DFT results

[PBEsol] cubic Be₃MgSe₄ [P4̄3m], -3% equibiaxial strain in (001): hole mass (harmonic mean over directions) = 0.426 m_e, energy relative to the unstrained cell = 11.94 meV/atom, mean in-plane stress, positive in tension = -3.424 GPa
[r2SCAN with HSE06 band edges] triclinic ZrHf₇O₁₆ [P1̄], Nb_Zr: transition level above valence band (0/-1) = 4.26 eV
[AM05] V2Pt3 [I4/mmm]: density of states within about 0.2 eV of the Fermi level = 0.667 states/eV per atom
[r2SCAN] AgH3C5O3S [P-1]: electronic permittivity = 3.37, ionic permittivity = 1.74, refractive index = 1.83, birefringence = 0.325, reflectance below the gap = 0.087, electronic polarisability = 15.1 Å³ per formula unit
[an optimally tuned hybrid (PBE-based, with a spin-orbit correction)] triclinic TcMo₅SrK₉O₂₄ [P1]: calculated excess of the least direct gap over the band gap, by the optimally tuned hybrid = 0.00 eV
[r2SCAN with HSE06 band edges] monoclinic V₂Te₂O₉ [P2₁/c], Si_V, 4e Wyckoff site, (x, y, z) = (0.29, 0.54, 0.26): zero phonon line (electron capture at charge 0) = 2.01 eV, relaxation energy (electron capture at charge 0) = 1.09 eV, mean phonon energy (electron capture at charge 0) = 52 meV, emission peak if radiative (electron capture at charge 0) = 0.92 eV, emission width at 300 K (electron capture at charge 0) = 0.64 eV
[r2SCAN + SOC] C5H8LiNO4 [P1], electrons (remark: The electrons are so heavy that they may hop rather than move in bands, which the calculation assumes): Seebeck coefficient at 300 K (doping 1e+18 per cm³) = -697 μV/K, Seebeck coefficient at 300 K (doping 1e+19 per cm³) = -498 μV/K, Seebeck coefficient at 300 K (doping 1e+20 per cm³) = -301 μV/K, Seebeck coefficient at 300 K (doping 1e+21 per cm³) = -110 μV/K
[r2SCAN+rVV10] rhombohedral EuKRb₂Cl₆ [R3̄m]: effective density of valence states at 300 K = 2.1e+20 per cm³, distance to the next valence band of its spin = 0.00 eV, distance to the valence top of the other spin = 0.30 eV
[LDA] Zn2SnSiN4 [I-4]: elastic constant C13 = 149.5 GPa, elastic constant C33 = 266.7 GPa, elastic constant C44 = 137.7 GPa, Poisson's ratio (Hill average) = 0.278, longitudinal speed of sound in a polycrystal = 7.198 km/s, transverse speed of sound in a polycrystal = 3.990 km/s
[r2SCAN] a-Fe₈₂P₅Si₈Zr₅ (remark: a learned potential made the glass): harmonic heat capacity (100 K) = 0.237 J/(g K), harmonic heat capacity (150 K) = 0.326 J/(g K), harmonic heat capacity (200 K) = 0.374 J/(g K), harmonic heat capacity (250 K) = 0.401 J/(g K), harmonic heat capacity (300 K) = 0.417 J/(g K), harmonic heat capacity (400 K) = 0.434 J/(g K)
[r2SCAN+rVV10] monoclinic Pu₂TlCsCl₈ [P2/m]: energy above hull = 104 meV/atom, cohesive energy = 3.94 eV/atom, density = 4.53 g/cm³, formation energy with spin-orbit coupling = -2.149 eV/atom
[r2SCAN+U+rVV10 shifted to the HSE06 gap] triclinic TiGaTl₂Br₆ [P1̄]: calculated onset above band gap = 0.08 eV, onset of direct absorption at 10 per μm = 2.78 eV, direct absorption at 589 nm = 0.00 per μm, efficiency of an ideal solar cell 0.5 μm thick by direct absorption = 12.0 %
[HSE06 + SOC] InAs0.5Sb0.5/AlSb on InAs0.6875Sb0.3125(001) (remark: a layer has next to no gap): electron barrier from the first layer into the second = 1.136 eV, hole barrier from the first layer into the second = 0.229 eV, calculated second layer's gap = 1.437 eV
[r2SCAN + SOC] tetragonal chromium nitride [I4₁md]: magnetic anisotropy constant = 0.015 MJ/m³, magnetic anisotropy energy = 0.0016 meV per magnetic atom
[r2SCAN] CeAu4Cd2 [I4/mmm]: states at the Fermi level = 0.44 per eV per atom
[r2SCAN+rVV10] triclinic Na₅P₃O₁₀·6H₂O [P1̄]: bulk modulus = 38 GPa
[r2SCAN] V2Fe [P-3m1] (remark: metallic, and in good metals electrons carry most of the heat): bulk over shear modulus = 1.46, longitudinal sound speed = 5.70 km/s, transverse sound speed = 3.41 km/s, mean sound speed = 3.78 km/s, Debye temperature = 482 K, minimum lattice thermal conductivity = 1.3 W/(m K)
[r2SCAN] tetragonal NiMoTi₂ [P4/mmm]: states at the Fermi level per eV per atom of its element (Ti 3d) = 0.80, states at the Fermi level per eV per atom of its element (Mo 4d) = 0.93, states at the Fermi level per eV per atom of its element (Ni 3d) = 0.43
[LDA] hexagonal Mg₆FeGe₂ [P6̄2m]: magnetic moment = 0.20 μB per atom
[r2SCAN + SOC] MnRhGa [P63/mmc]: spin magnetisation = 1.06 T
[r2SCAN] orthorhombic ZnPtCaSr [Amm2]: bulk modulus = 43 GPa
[r2SCAN] Y₃Ge₅/InGaP₂ (110) contact: interface energy = -0.19 J/m²
[rVV10] orthorhombic tin monoxide [Pmn2₁], [100], [001] shear strain component = +2.4%: lowest optical phonon at the zone centre (negative if imaginary) = 93.45 cm⁻¹
[r2SCAN] monoclinic KCuPO₄·H₂O [P2₁/c]: bulk over shear modulus = 1.91, longitudinal sound speed = 4.14 km/s, transverse sound speed = 2.30 km/s, mean sound speed = 2.56 km/s, Debye temperature = 334 K, minimum lattice thermal conductivity = 0.93 W/(m K)